Crystal, Symmetry, Functional, Transverse contraction ratio, Density [g/cm3], Bulk modulus −V(∂P/∂V) [GPa], v_l [km s⁻¹]
La₂Pd₄Sn₃Si, "P-4m2, no. 115", DFT (r2SCAN), 0.39, 8.31, 105, 4.07